Simulation summary

Q: What does DFT (r2SCAN) give for Co₅Mg₂GeB₂ (P4/mbm)?
A: The total magnetic moment per atom is 0.00 Bohr magnetons per atom.

Task: estimate the DFT (r2SCAN) result for Na₆Ge₂S₇ (C2/c).
Answer: K0 26 GPa

Task: estimate the r2SCAN+rVV10 shifted to the HSE06 gap result for Ca₂PCl (C2/c).
Answer: refractive index extrapolated to infinite wavelength 2.31, high-frequency dielectric constant ε∞ 5.33, refractive index n (λ = 589 nm) 2.55, Δn (long-wavelength limit) 0.054, birefringence Δn at 589 nm 0.155 and photon energy at which the direct absorption coefficient reaches 1 μm⁻¹ 2.42 eV

Q: What does DFT (r2SCAN) give for NbSrCsO₄ (P2₁/m)?
A: The formation energy per atom is -2.81 eV/atom.

Task: estimate the r2SCAN+rVV10 result for ordered Rb₀.₅K₀.₅ZnCl₃ (C2/c).
Answer: average atomic basin volume of rubidium from Bader analysis 28.0 Å^3, average atomic basin volume of potassium from Bader analysis 21.5 Å^3, average atomic basin volume of zinc from Bader analysis 11.7 Å^3 and average atomic basin volume of chlorine from Bader analysis 32.8 Å^3

Q: What does DFT (r2SCAN) give for MnCo2 (I4/mmm)?
A: The real dielectric function ε1(633 nm) is -2.5 and the Im(ε) at 633 nm is 21.

Q: What does DFT (r2SCAN) give for Zn₇Cu₅Hf (Imm2)?
A: The bare intraband plasma frequency ħω_p is 4.56 eV, the smallest principal Drude plasma energy ħω_p is 4.35 eV, the lowest plasmon energy is 13.45 eV, the plasmonic FOM (−Re ε/Im ε) at 633 nm is 0.98, the total solar absorptance of an opaque surface is 29 % and the visible light transmittance of a 10 nm film is 32 %.

Task: estimate the DFT (r2SCAN) result for Na3Sn2ClF6 (R-3c).
Answer: Vzz at the Sn nucleus -27.1 ×10²¹ V/m², EFG asymmetry parameter η at the Sn site 0.00, Vzz at the Cl nucleus -1.08 ×10²¹ V/m², EFG asymmetry parameter η at the Cl site 0.00, absolute value of eQV_zz/h at the chlorine nucleus 2.13 MHz and maximum chlorine nuclear quadrupole resonance (NQR) frequency 1.06 MHz

Task: estimate the r2SCAN+rVV10 result for C10H10N4O2 (C2/c).
Answer: electron effective mass at 13° from [101] 3.6 m_e, electron effective mass at 5° from [10−1] 17 m_e and conduction-band effective mass along b 21 m_e

Q: What does DFT (r2SCAN) give for Ta₂AuAgS₄ (P-3m1)?
A: The Vzz at the Ag nucleus is -19.4 ×10²¹ V/m², the EFG asymmetry parameter η at the Ag site is 0.00, the Vzz at the Ta nucleus is -11.5 ×10²¹ V/m², the EFG asymmetry parameter η at the Ta site is 0.00, the absolute value of eQV_zz/h at the tantalum nucleus is 878 MHz and the maximum tantalum nuclear quadrupole resonance (NQR) frequency is 188 MHz.

Task: estimate the r2SCAN+rVV10 result for WCl₆ (R-3).
Answer: per-atom electron population of the occupied W(5d) states 4.2, per-atom electron population of the occupied Cl(3p) states 5.2 and band center ε_3p − E_VBM of occupied Cl states -1.71 eV

Q: What does DFT (r2SCAN) give for Zn₂La₃ (I4/mmm)?
A: The formation energy per atom is -0.27 eV/atom.